First-principles data

| Crystal | Space group | Method | Result |
|---|---|---|---|
| Ca$_4$Pt$_3$Ag | R-3m | MACE-MPA-0 (machine-learned potential) | unit cell volume (hexagonal axes) 528.6 Å³; number of formula units Z 3; volume per atom 22.02 Å³ |
| HfTaSi | Ima2 | PET-OMat-S (machine-learned potential) | unit cell volume (12 atoms) 207.6 Å³; volume per atom 17.30 Å³ |
| Rh4CuAl5 | P-6m2 | r²SCAN | unit cell volume 138.9 Å³; number of atoms in the cell 10 |
| SnSi$_5$C$_3$Ge$_3$ | P3m1 | GGA-PBEsol | unit cell volume 182.9 Å³; number of formula units Z 1 |
| HfZrGe$_2$O$_8$ | I-4m2 | GGA-PBEsol | unit cell volume 278.8 Å³; number of formula units Z 2 |
| Ni$_6$InTe$_2$ | I-4m2 | r2SCAN+rVV10 | unit cell volume (18 atoms) 282.4 Å³ |
| W$_3$ReO$_{12}$ | Im-3m | PET-OMAD-S (machine-learned potential) | unit cell volume 436.5 Å³; number of atoms in the cell 32; volume per atom 13.64 Å³ |
| Co$_2$AgCu | R3m | GGA-PBEsol | unit cell volume (hexagonal axes, 12 atoms) 148.0 Å³ |
| Mn$_3$Fe$_3$Sc$_4$Ga$_2$O$_{18}$ | Cm | r2SCAN+U | unit cell volume (60 atoms) 651.6 Å³ |
| NbPt3 | Pm-3m | AM05 | unit cell volume 61.51 Å³; number of formula units Z 1 |
| Ba$_3$Rh$_4$In$_4$ | I-43m | r²SCAN | unit cell volume 568.5 Å³; number of formula units Z 2 |
| K$_2$MgGeS$_4$ | I-42m | GGA-PBEsol | unit cell volume (16 atoms) 371.4 Å³ |
| SnGe$_2$Pb$_5$ | R3m | GGA-PBEsol | unit cell volume (hexagonal axes) 853.1 Å³; number of formula units Z 3 |
| Si2N2O | Cmc21 | GGA-PBE | unit cell volume 242.2 Å³; number of atoms in the cell 20 |
| PdCuAl$_4$ | P4/mmm | GGA-PBE | unit cell volume (6 atoms) 102.5 Å³ |
| CuBiBr4 | R-3m | GGA-PBE | unit cell volume (hexagonal axes, 18 atoms) 537.4 Å³ |
| SrMgAlTaO$_6$ | F-43m | MACE-MPA-0 (machine-learned potential) | unit cell volume 466.6 Å³; number of atoms in the cell 40; volume per atom 11.66 Å³ |
| MgScAg$_4$ | F-43m | HSE | unit cell volume (24 atoms) 470.3 Å³; volume per atom 19.60 Å³ |
| Ti | Fm-3m | r²SCAN | unit cell volume 69.84 Å³; number of atoms in the cell 4; volume per atom 17.46 Å³ |
| AcPaO$_4$ | R-3m | r²SCAN | unit cell volume (hexagonal axes) 268.2 Å³; number of atoms in the cell 18 |
| W$_2$AgPt | Pmm2 | GGA-PBEsol | unit cell volume (4 atoms) 61.63 Å³; volume per atom 15.41 Å³ |
| InBP$_2$ | R3m | MACE-MPA-0 (machine-learned potential) | unit cell volume (hexagonal axes) 219.2 Å³; number of formula units Z 3 |
| Sn$_2$HgBi$_2$ | I4/mmm | optB86b-vdW | unit cell volume 346.2 Å³; number of formula units Z 2 |
| TiRhNi$_2$ | I4/mmm | GGA-PBEsol | unit cell volume 97.60 Å³; number of atoms in the cell 8 |
| BaSrF$_2$ClI | Pm | GGA-PBEsol | unit cell volume 292.4 Å³; number of atoms in the cell 12 |
| antiferroelectric NaCN | Pmmn | r²SCAN | unit cell volume 94.37 Å³; number of formula units Z 2 |
| Mg$_3$Ru$_2$ | P4$_1$32 | r²SCAN | unit cell volume (20 atoms) 330.2 Å³; volume per atom 16.51 Å³ |
| Nb$_2$CSe$_2$ | C2/m | BEEF-vdW | unit cell volume 185.4 Å³; number of atoms in the cell 10; volume per atom 18.54 Å³ |
| Pt3Al | Pm-3m | GGA-PBE | unit cell volume 60.20 Å³; number of formula units Z 1 |
| MoZn$_{12}$ | Im-3 | r²SCAN | unit cell volume 393.7 Å³; number of atoms in the cell 26 |
| CsZnP | P63/mmc | DFT-LDA | unit cell volume 159.9 Å³; number of atoms in the cell 6; volume per atom 26.66 Å³ |
| LaHO2 | P21/m | GGA-PBEsol | unit cell volume 104.3 Å³; number of formula units Z 2 |